First-principles data

At the DFT (r2SCAN) level, Pa8ZrS17 (space group C2/m) shows a states at the Fermi level of 0.66 per eV per atom.